DFT results

We ran r2SCAN+rVV10 on FrAlS2 (No. 15) and found that its mean atoms-in-molecules (AIM) basin volume for Fr is 43.2 Å³, its mean atoms-in-molecules (AIM) basin volume for Al is 5.0 Å³ and its mean atoms-in-molecules (AIM) basin volume for S is 38.1 Å³. When Fr2Cu2VTe4 (No. 21) is calculated with r2SCAN+rVV10, the mean atoms-in-molecules (AIM) basin volume for Fr is 40.8 Å³, the mean atoms-in-molecules (AIM) basin volume for Cu is 16.6 Å³, the mean atoms-in-molecules (AIM) basin volume for V is 12.8 Å³ and the mean atoms-in-molecules (AIM) basin volume for Te is 41.4 Å³. We ran r2SCAN on Au6InSb (No. 123) and found that its mean atoms-in-molecules (AIM) basin volume for Au is 19.5 Å³, its mean atoms-in-molecules (AIM) basin volume for In is 15.2 Å³ and its mean atoms-in-molecules (AIM) basin volume for Sb is 19.9 Å³. When Ba4LuMn3O12 (R-3m) is calculated with r2SCAN+U, the mean atoms-in-molecules (AIM) basin volume for Ba is 22.3 Å³, the mean atoms-in-molecules (AIM) basin volume for Lu is 11.0 Å³, the mean atoms-in-molecules (AIM) basin volume for Mn is 6.5 Å³ and the mean atoms-in-molecules (AIM) basin volume for O is 12.8 Å³. When LaMo2SbO9 (No. 15) is calculated with r2SCAN, the mean atoms-in-molecules (AIM) basin volume for La is 18.1 Å³, the mean atoms-in-molecules (AIM) basin volume for Mo is 11.2 Å³, the mean atoms-in-molecules (AIM) basin volume for Sb is 23.3 Å³ and the mean atoms-in-molecules (AIM) basin volume for O is 17.2 Å³. When Sc4RuPt2 (No. 166) is calculated with r2SCAN, the mean atoms-in-molecules (AIM) basin volume for Sc is 11.2 Å³, the mean atoms-in-molecules (AIM) basin volume for Ru is 22.4 Å³ and the mean atoms-in-molecules (AIM) basin volume for Pt is 33.1 Å³. We ran r2SCAN on BaPd4Ga6 (No. 187) and found that its mean atoms-in-molecules (AIM) basin volume for Ba is 24.0 Å³, its mean atoms-in-molecules (AIM) basin volume for Pd is 19.8 Å³ and its mean atoms-in-molecules (AIM) basin volume for Ga is 15.6 Å³. We ran r2SCAN on In2Hf3S6 (No. 12) and found that its mean atoms-in-molecules (AIM) basin volume for In is 33.8 Å³, its mean atoms-in-molecules (AIM) basin volume for Hf is 12.3 Å³ and its mean atoms-in-molecules (AIM) basin volume for S is 27.7 Å³. We ran r2SCAN on UPu3P4 (Pm-3m) and found that its mean atoms-in-molecules (AIM) basin volume for U is 21.5 Å³, its mean atoms-in-molecules (AIM) basin volume for Pu is 20.7 Å³ and its mean atoms-in-molecules (AIM) basin volume for P is 26.0 Å³. We ran r2SCAN on La3Co2In4 (No. 174) and found that its mean atoms-in-molecules (AIM) basin volume for La is 23.8 Å³, its mean atoms-in-molecules (AIM) basin volume for Co is 20.2 Å³ and its mean atoms-in-molecules (AIM) basin volume for In is 27.7 Å³. When InSn2Sb (No. 122) is calculated with r2SCAN+rVV10, the mean atoms-in-molecules (AIM) basin volume for In is 31.3 Å³, the mean atoms-in-molecules (AIM) basin volume for Sn is 34.9 Å³ and the mean atoms-in-molecules (AIM) basin volume for Sb is 39.8 Å³. When Sr3LaSb3 (No. 9) is calculated with r2SCAN+rVV10, the mean atoms-in-molecules (AIM) basin volume for Sr is 21.2 Å³, the mean atoms-in-molecules (AIM) basin volume for La is 25.7 Å³ and the mean atoms-in-molecules (AIM) basin volume for Sb is 50.8 Å³.